* Al$_{8}$Hf$_{3}$Ta (space group R3m): r2SCAN ΔE$_{hull}$ 34 meV atom⁻¹, cohesion energy 5.09 eV per atom, DOS(E$_{F}$) 0.43 per eV per atom, bare Sommerfeld coefficient 12.1 mJ/(mol K²), mass density 7.73 g/cc, energy of formation including the spin-orbit interaction -0.439 eV per atom
* CuMg$_{6}$O$_{8}$Zn (space group P4/mmm): r²SCAN+U ΔE$_{hull}$ 35 meV atom⁻¹, DOS(E$_{F}$) 0.04 per eV per atom, bare Sommerfeld coefficient 1.6 mJ/(mol K²), mass density 4.47 g/cc
* As$_{2}$MoNi (space group P6$_{3}$/mmc): r2SCAN ΔE$_{hull}$ 0.0 meV atom⁻¹, cohesion energy 4.32 eV per atom, DOS(E$_{F}$) 0.32 per eV per atom, bare Sommerfeld coefficient 3.04 mJ/(mol K²), mass density 8.34 g/cc
* AuLaSi$_{3}$ (space group P2/m): r2SCAN ΔE$_{hull}$ 96 meV atom⁻¹, cohesion energy 4.77 eV per atom, DOS(E$_{F}$) 0.22 per eV per atom, bare Sommerfeld coefficient 2.60 mJ/(mol K²), mass density 6.94 g/cc, energy of formation including the spin-orbit interaction -0.515 eV per atom
* Al$_{4}$YZr (space group F$\bar{4}$3m): r2SCAN ΔE$_{hull}$ 28 meV atom⁻¹, cohesion energy 4.60 eV per atom, DOS(E$_{F}$) 0.30 per eV per atom, bare Sommerfeld coefficient 4.32 mJ/(mol K²), mass density 4.23 g/cc
* NSe$_{5}$Zr$_{4}$ (space group C2/m): r2SCAN ΔE$_{hull}$ 98 meV atom⁻¹, cohesion energy 5.59 eV per atom, DOS(E$_{F}$) 0.31 per eV per atom, bare Sommerfeld coefficient 7.3 mJ/(mol K²), mass density 6.06 g/cc
* AlCu$_{3}$ (space group P6$_{3}$/mmc): r2SCAN ΔE$_{hull}$ 0.0 meV atom⁻¹, cohesion energy 4.02 eV per atom, DOS(E$_{F}$) 0.30 per eV per atom, bare Sommerfeld coefficient 2.84 mJ/(mol K²), mass density 7.49 g/cc
* P$_{2}$V (space group C2/m): r2SCAN ΔE$_{hull}$ 0.0 meV atom⁻¹, cohesion energy 4.47 eV per atom, DOS(E$_{F}$) 0.11 per eV per atom, bare Sommerfeld coefficient 0.75 mJ/(mol K²), mass density 4.59 g/cc; vs measured: density 4.557 g/cm³ (X-ray)
* HfPd$_{4}$Sc (space group C2/m): r2SCAN ΔE$_{hull}$ 86 meV atom⁻¹, cohesion energy 5.27 eV per atom, DOS(E$_{F}$) 0.58 per eV per atom, bare Sommerfeld coefficient 8.16 mJ/(mol K²), mass density 10.69 g/cc, energy of formation including the spin-orbit interaction -0.802 eV per atom
* barium bismuth iridium oxide (Ba2BiIr3O12) (space group C2/m, #12): r2SCAN ΔE$_{hull}$ 39 meV atom⁻¹, cohesion energy 4.85 eV per atom, DOS(E$_{F}$) 0.33 per eV per atom, bare Sommerfeld coefficient 13.9 mJ/(mol K²), mass density 8.23 g/cc, energy of formation including the spin-orbit interaction -1.404 eV per atom
* Sc2Ni3Ru (space group R-3m): r2SCAN ΔE$_{hull}$ 19 meV atom⁻¹, cohesion energy 5.17 eV per atom, DOS(E$_{F}$) 0.87 per eV per atom, bare Sommerfeld coefficient 12.24 mJ/(mol K²), mass density 7.22 g/cc
* GaGeNi$_{4}$ (space group Pmc2$_{1}$): r2SCAN ΔE$_{hull}$ 0.0 meV atom⁻¹, cohesion energy 4.53 eV per atom, DOS(E$_{F}$) 0.36 per eV per atom, bare Sommerfeld coefficient 5.16 mJ/(mol K²), mass density 9.12 g/cc
* LaPt$_{4}$Sn$_{2}$Y (space group P$\bar{6}$m2): r2SCAN ΔE$_{hull}$ 39 meV atom⁻¹, cohesion energy 5.70 eV per atom, DOS(E$_{F}$) 0.47 per eV per atom, bare Sommerfeld coefficient 8.96 mJ/(mol K²), mass density 12.23 g/cc, energy of formation including the spin-orbit interaction -1.004 eV per atom
* Ba3Ge4Si2 (space group C2/m): r2SCAN ΔE$_{hull}$ 52 meV atom⁻¹, cohesion energy 3.96 eV per atom, DOS(E$_{F}$) 0.37 per eV per atom, bare Sommerfeld coefficient 7.83 mJ/(mol K²), mass density 4.97 g/cc
* orthorhombic Al$_{6}$Mn: r2SCAN ΔE$_{hull}$ 16 meV atom⁻¹, cohesion energy 3.66 eV per atom, DOS(E$_{F}$) 0.30 per eV per atom, bare Sommerfeld coefficient 4.90 mJ/(mol K²), mass density 3.39 g/cc; vs measured: density 3.31 g/cm³ (X-ray density, X-ray diffraction)
* Au$_{3}$BaSi (space group P4/nmm): r2SCAN ΔE$_{hull}$ 0.0 meV atom⁻¹, cohesion energy 4.01 eV per atom, DOS(E$_{F}$) 0.50 per eV per atom, bare Sommerfeld coefficient 5.90 mJ/(mol K²), mass density 11.03 g/cc, energy of formation including the spin-orbit interaction -0.612 eV per atom
* MnNaRbS$_{3}$ (space group P$\bar{1}$): r²SCAN+rVV10 ΔE$_{hull}$ 74 meV atom⁻¹, cohesion energy 3.52 eV per atom, DOS(E$_{F}$) 0.16 per eV per atom, bare Sommerfeld coefficient 2.28 mJ/(mol K²), mass density 3.07 g/cc
* LaSb$_{2}$Sn (space group P4/nmm): r²SCAN+rVV10 ΔE$_{hull}$ 115 meV atom⁻¹, cohesion energy 3.99 eV per atom, DOS(E$_{F}$) 0.54 per eV per atom, bare Sommerfeld coefficient 5.12 mJ/(mol K²), mass density 7.09 g/cc, energy of formation including the spin-orbit interaction -0.671 eV per atom
* B$_{2}$OsYb (space group Pnma): r2SCAN ΔE$_{hull}$ 0.0 meV atom⁻¹, cohesion energy 6.19 eV per atom, DOS(E$_{F}$) 0.22 per eV per atom, bare Sommerfeld coefficient 2.08 mJ/(mol K²), mass density 13.32 g/cc, energy of formation including the spin-orbit interaction -0.578 eV per atom
* AuPd$_{6}$Te (space group Fm$\bar{3}$m): r2SCAN ΔE$_{hull}$ 34 meV atom⁻¹, cohesion energy 3.94 eV per atom, DOS(E$_{F}$) 0.84 per eV per atom, bare Sommerfeld coefficient 15.84 mJ/(mol K²), mass density 12.48 g/cc, energy of formation including the spin-orbit interaction -0.146 eV per atom
* AsI$_{3}$Pb$_{6}$Sb$_{2}$ (space group C2/m): r²SCAN+rVV10 ΔE$_{hull}$ 3 meV atom⁻¹, cohesion energy 2.98 eV per atom, DOS(E$_{F}$) 0.007 per eV per atom, bare Sommerfeld coefficient 0.19 mJ/(mol K²), mass density 7.77 g/cc, energy of formation including the spin-orbit interaction -0.276 eV per atom
* HfPtSc (space group Pnma): r2SCAN ΔE$_{hull}$ 0.0 meV atom⁻¹, cohesion energy 6.36 eV per atom, DOS(E$_{F}$) 0.55 per eV per atom, bare Sommerfeld coefficient 3.90 mJ/(mol K²), mass density 11.32 g/cc, energy of formation including the spin-orbit interaction -1.013 eV per atom
* Al$_{2}$AuTc (space group P4/mmm): r2SCAN ΔE$_{hull}$ 0.0 meV atom⁻¹, cohesion energy 4.71 eV per atom, DOS(E$_{F}$) 0.21 per eV per atom, bare Sommerfeld coefficient 1.96 mJ/(mol K²), mass density 9.99 g/cc, energy of formation including the spin-orbit interaction -0.514 eV per atom
* CuGa$_{5}$LaNi (space group Imm2): r2SCAN ΔE$_{hull}$ 52 meV atom⁻¹, cohesion energy 3.80 eV per atom, DOS(E$_{F}$) 0.38 per eV per atom, bare Sommerfeld coefficient 7.12 mJ/(mol K²), mass density 7.41 g/cc